First-principles data

Formula & Symmetry & Theory & Result \\
\hline
Ti$_{2}$Zr$_{2}$MoC$_{5}$ & R3m, No. 160 & GGA-PBEsol & volume of the conventional unit cell (hexagonal axes, Z = 3) 330.6 Å³ \\
Zr$_{5}$C$_{3}$N$_{2}$ & I4/mmm, No. 139 & r²SCAN & cell volume V (20 atoms) 253.4 Å³ \\